Simulation summary

* tetragonal Fe6RhPt in P4/mmm, tetragonal: r2SCAN total spin moment per formula unit 19.03 μB
* tetragonal WCo6 in I4/mmm, tetragonal: r2SCAN (remark: another spin order may be lower) total spin moment per formula unit 10.73 μB
* cubic LuCu in Pm-3m, cubic: r2SCAN+rVV10 total spin moment per formula unit 0.00 μB
* triclinic Bi2Cu5B4O14 in P-1, triclinic: r2SCAN+U (remark: the magnetic order is undecided) total spin moment per formula unit 1.0 μB
* triclinic Ca3Mn2Ir2O12 in P1, triclinic: r2SCAN total spin moment per formula unit 2.00 μB
* filled skutterudite CeRu4Sb12: revPBE (remark: in its own antiferromagnetic order) total spin moment per formula unit 0.00 μB
* hexagonal YRu2Hg3 in P6/mmm, hexagonal: WC (remark: another spin order may be lower) total spin moment per formula unit 1.19 μB
* MgW4O12 in P1: r2SCAN+U total spin moment per formula unit 0.00 μB